DFT results

Q: What does r2SCAN with HSE06 band edges give for Zn on Si's site in diamond cubic Si [Fd-3m] (remark: further charges may be stable)?
A: The unpaired electron count at charge -1 is 1 and the unpaired electron count at charge -2 is 0.00.